Calculated properties

ZnTe(110)/RuSb2(010) heterojunction / r2SCAN+rVV10 with HSE06 band edges / valence-band edge of ZnTe above that of RuSb2 -0.000258 eV / conduction-band edge of ZnTe above that of RuSb2 1.51 eV
CsKS [R-3m] / GGA-PBEsol / elastic-constant Debye temperature TD 160.1 K
ScAlSi [P-62m] / r²SCAN / scandium electric field gradient (Vzz) 0.19 ×10²¹ V/m² / asymmetry parameter of the electric field gradient at Sc 0.87 / magnitude of the Sc quadrupole coupling constant 1.02 MHz / highest nuclear quadrupole resonance frequency of scandium 0.201 MHz / aluminum electric field gradient (Vzz) -0.51 ×10²¹ V/m² / asymmetry parameter of the electric field gradient at Al 0.10
Sr3CaMg8 [R3m] / r²SCAN / elastic constant C11 55.2 GPa / elastic constant C12 16.1 GPa / elastic constant C13 12.5 GPa / elastic constant C33 58.5 GPa / elastic constant C44 15.6 GPa / elastic constant C14 -4.8 GPa